With DFT-r2SCAN, we obtain for Y3Zn9Ge2 (space group Immm) a hyperbolic bandwidth of 0.00 eV and an average interband ε₂ between 800 and 2500 nm of 43. With r2SCAN+rVV10 and r2SCAN, we obtain for V2O5 (space group C2/m) an electron Fröhlich coupling constant of 2.54, an electron polaron binding energy of 241 meV, a hole Fröhlich parameter αh of 3.00, a polaron binding energy for holes of 294 meV and an averaged LO-phonon energy ELO of 92 meV. Calculations on ScAlCO (space group P63mc) with r2SCAN + spin-orbit coupling yield a hole-band spin splitting of 0.00 meV and a SOC-induced conduction-band spin splitting of 0.00 meV. Calculations on valence-band holes in B4 O7 Pb1 (space group Pmn2₁) with HSE06 + spin-orbit coupling yield a maximum PF/τ at 300 K of 6.1 ×10¹⁰ W/(m K² s), a maximum PF/τ at 600 K of 19 ×10¹⁰ W/(m K² s) and a maximum PF/τ at 900 K of 33 ×10¹⁰ W/(m K² s). Calculations on Sr4PtAu3 (space group Pmm2) with DFT-r2SCAN yield a minimum platinum–gold bond distance d_min of 2.89 Å, an Au–Au nearest-neighbor distance of 2.91 Å, a minimum strontium–platinum bond distance d_min of 3.16 Å and a minimum strontium–gold bond distance d_min of 3.24 Å. Calculations on a Pt vacancy defect in sodium platinum selenide Na₂PtSe₂ (space group Cmc2₁) (in the growth that favours it most) with r2SCAN with HSE06 band edges (remark: further charges may be stable) yield a ΔEf(q = +2) with the Fermi energy at the VBM of 1.71 eV, a ΔEf(q = 0) with the Fermi energy at the VBM of 1.60 eV, a ΔEf(q = -1) with the Fermi energy at the VBM of 1.96 eV and a ΔEf(q = -2) with the Fermi energy at the VBM of 2.78 eV. With DFT-r2SCAN, we obtain for Ag3Zn2In (space group Pmmn) a CIE 1976 lightness of 90, a redness (a*) of -2, a b* value of 4 and a CIELAB chroma C* of 4. With DFT-r2SCAN, we obtain for As1 O1 Sr1 Zn1 (space group P-3m1) a main component Vzz of the EFG tensor at Sr of 4.29 ×10²¹ V/m², a (Vxx − Vyy)/Vzz at the Sr site of 0.00, an absolute value of eQV_zz/h at the strontium nucleus of 31.7 MHz, a highest ν_NQR(Sr) of 5.28 MHz, a main component Vzz of the EFG tensor at Zn of 3.06 ×10²¹ V/m² and a (Vxx − Vyy)/Vzz at the Zn site of 0.00. Calculations on the cesium yttrium selenide CsYSe₂ (space group P-3m1) with PET-OMat-S (machine-learned potential) (remark: without LO-TO splitting) yield a highest optical phonon frequency at Γ of 198 cm^-1. Calculations on the Ag-Au-Zn compound Ag₄AuZn₁₀ (space group C2/m) with DFT-r2SCAN yield a real permittivity ε′ at 633 nm of -21 and an imaginary relative permittivity (2nk) at 633 nm of 9.8. With TM, we obtain for a neutral Ti vacancy defect (next to 8 Ti) in Ti-Nb-Au compound Ti₅Nb₂Au (space group I4/mmm) (32-atom cell) a mean density of states in a window of roughly ±0.4 eV centred on EF of 1.435 states/eV per atom. Calculations on the V-W-Al compound V₅W₂Al (space group I4/mmm) with DFT-r2SCAN yield a minimum vanadium–aluminum bond distance d_min of 2.63 Å, a V–V nearest-neighbor distance of 2.63 Å and a minimum vanadium–tungsten bond distance d_min of 2.63 Å. Calculations on As1 Ca1 Ru2 Si1 (space group I4mm) with DFT-r2SCAN yield a bulk modulus of 120 GPa. With DFT-r2SCAN, we obtain for the lanthanum zinc nitride LaZn₃N₃ (space group P6₃/mmc) a m*_DOS (electrons) of 0.19 m₀, a conduction-band effective DOS at 300 K of 2.2e+18 cm^-3, an energy separation to the next conduction band of 0.73 eV, a hole effective mass mh* of 0.98 m₀, a density-of-states mass md* for holes of 1.8 m₀ and a valence-band effective DOS at 300 K of 6.1e+19 cm^-3. With r2SCAN+rVV10, we obtain for P63/mcm Zr5Al3C(10-11) on F-43m ZnTe(110) a shortest interatomic distance across the interface of 2.08 Å and a dipole-induced potential shift at the interface of -0.58 eV. Calculations on the Sc-Ir-Cu compound Sc₅IrCu₄ (space group P4/mmm) with DFT-r2SCAN yield a bulk modulus of 108 GPa. Calculations on GeSiS4 (space group P21/c) with r2SCAN, without spin-orbit coupling, over all directions yield an electron effective mass of 0.64 m₀. Calculations on the manganese zirconium sulfide MnZrS₄ (space group P2/m) with r2SCAN+rVV10 yield a number of 3d electrons per manganese atom in filled states of 5.2, an occupied Mn 3d band centre relative to the VBM of -3.58 eV, a number of 4d electrons per zirconium atom in filled states of 2.6, a number of 3p electrons per sulfur atom in filled states of 4.6 and an occupied S 3p band centre relative to the VBM of -2.82 eV. Calculations on Ga3N2As (space group P3m1) (-2% biaxial strain in the (10-10) plane) with r2SCAN+rVV10+SOC yield a V/N of 14.2 Å^3/atom. With DFT-r2SCAN, we obtain for the 155Gd Mössbauer spectrum of GdRh (space group Pm-3m) a Gd Mössbauer isomer shift with respect to a source in SmPd₃ of 0.04 mm/s and a quadrupole coupling eQV_zz at the Gd site of 0.00 mm/s. With r2SCAN with HSE06 band edges, we obtain for P on Ge's site in BaGe2 (space group Pnma) (site 4c at 0.2 0.25 0.46, in the growth that favours it most) (remark: further charges may be stable) a ΔEf(q = +1) with the Fermi energy at the VBM of -0.11 eV and a ΔEf(q = -1) with the Fermi energy at the VBM of 1.70 eV. With WC, we obtain for the Ce-Au-Cd compound CeAu₂Cd (space group Fm-3m) a magnetic moment of 0.14 μB per atom. With r2SCAN+U, we obtain for Mn4 O12 P3 (space group P-1) a formation energy per atom of -2.37 eV atom⁻¹. Calculations on TiMoReSe6 (space group Cm) (-1.2% biaxial strain in the (010) plane) with r2SCAN+rVV10 yield a mean density of states in a window of roughly ±0.2 eV centred on EF of 0.223 states/eV per atom, an E(ε) − E(0) of 2.348 meV/atom and an average in-plane stress (tensile positive) of -1.386 GPa.